Mg4SnSb (P4/mmm, #123) / r2SCAN / DOS at EF with SOC: 0.40 per eV per atom
Hg7Al (Fm-3m, #225), lattice fixed to that of Au7Al / r2SCAN+SOC (remark: doubtful) / D(E) averaged from about 0.2 eV below to about 0.2 eV above EF: 0.252 states/eV per atom
Cd4P2I3 (Pbca, #61) / PBE / heat of formation: -0.35 eV/atom
Cu3ZnF8 (P1, #1) / r2SCAN / shortest Cu–F bond length: 1.83 Å / shortest Zn–F bond length: 1.89 Å
groutite (MnO(OH)) / r2SCAN+U / hull distance: 0.0 meV per atom / mass density: 4.12 g/cm³ [experimental value: density = 4.172 g/cm³ (groutite, calculated from lattice constants, X-ray cell)]
ordered Ge0.5Si3.5C (R3m, #160) / SG4 / cell volume per atom: 16.0 Å3/atom
Bi2Al4O9 (100) [Pbam]/bismuth oxyselenide (103) [I4/mmm] junction / r2SCAN+rVV10 / separation work: 0.41 J m-2 / shortest interatomic distance across the interface: 2.16 Å / interface dipole potential step ΔV: -0.53 eV
Mn2FePtNi8 (Cm, #8) / PBEsol / heat of formation: -0.12 eV/atom
In3GaP2As2 (Amm2) / r2SCAN / mass density: 5.068 g/cm³ / avg. NN distance rNN: 2.500 Å / cell length a: 4.158 Å / b: 8.350 Å / c lattice constant: 11.81 Å / mean bond length between the As site and its 4 nearest neighbours: 2.582 Å
Ba3As14 (P21/c), Ba vacancy, site 4e at 0.18 0.16 0.37 / r2SCAN+rVV10 with HSE06 band edges (remark: further charges may be stable) / (0/+2) defect level above the top of the valence band: 0.28 eV / (0/+2) defect level below the bottom of the conduction band: 1.48 eV / (-2/0) defect level above the top of the valence band: 0.72 eV / (-2/0) defect level below the bottom of the conduction band: 1.04 eV
Zn2HfO4 (Pnnm, #58) / r2SCAN / theoretical E_gap: 3.08 eV
ordered Zr0.25Ti0.75Te2 (R-3m, #166), -1.5% uniaxial deformation along [1-100] / LDA / D(E) averaged from about 0.4 eV below to about 0.4 eV above EF: 0.500 states/eV per atom / strain energy: 1.565 meV per atom / σ (uniaxial, tension positive): -1.155 GPa
YZrTe (P4/nmm, #129), lattice fixed to that of ScZrTe / AM05 / D(E) averaged from about 0.2 eV below to about 0.2 eV above EF: 0.535 states/eV per atom
Sr3MoO6 (C2/m, #12), under an applied pressure of 5 GPa / HSE06 / theoretical E_gap: 3.71 eV
ordered Ga0.5Al0.5N (P3m1, #156), oxygen at the nitrogen position, growth environment in which the defect forms most readily, lattice site 1b (1/3, 2/3, 0.87) / r2SCAN with HSE06 band edges (remark: further charges may be stable) / E_form at the VBM (q = +1): -1.68 eV / E_form at the VBM (q = -1): 6.59 eV
Fe4Pt5Al (P4/mmm, #123) / r2SCAN / magnitude of the Fe spin magnetic moment with spin-orbit coupling: 3.30 μB / total spin moment M_spin with spin–orbit coupling (SOC): 14.36 μB per formula unit
Na4Bi3MnS8 (R-3m, #166) / r2SCAN / magnetisation μ0M: 0.13 T / spin polarization at the Fermi level: 100 %
Mg6CuSi (Amm2, #38) / r2SCAN / heat of formation: 0.01 eV/atom
TiRh6Ir (Fm-3m) / r2SCAN / N_3d(EF) of Ti in states/(eV·Ti atom): 0.36 / N_4d(EF) of Rh in states/(eV·Rh atom): 0.70 / N_5d(EF) of Ir in states/(eV·Ir atom): 0.80
wurtz-stannite Li2CdSiS4 / r2SCAN / stiffness coefficient c44: 16.0 GPa / stiffness coefficient c55: 17.6 GPa / stiffness coefficient c66: 16.0 GPa
Ba2MgRh4Sb3 (P-4m2, #115) / r2SCAN (remark: metallic, and in good metals electrons carry most of the heat) / bulk-to-shear modulus ratio: 3.13 / longitudinal wave velocity: 4.04 km s⁻¹ / sound velocity vT (shear mode): 1.91 km s⁻¹ / Debye velocity: 2.15 km s⁻¹ / ΘD: 226 K / minimum lattice thermal conductivity: 0.54 W/mK
Ta5As4 (I4/m) / r2SCAN / absorption cross section per unit volume of a small sphere in water from 400 to 700 nm: 14 μm²/μm³ / absorption cross section per unit volume of a small sphere in water from 700 to 1350 nm: 5.0 μm²/μm³
Ni21Pt2B6 (Fm-3m, #225) / r2SCAN / total spin moment M_spin with spin–orbit coupling (SOC): 2.81 μB per formula unit
Ti5TaRu6 (Cmmm, #65), -2% equibiaxial strain in (100) / vdW-DF2 / D(E) averaged from about 0.4 eV below to about 0.4 eV above EF: 0.553 states/eV per atom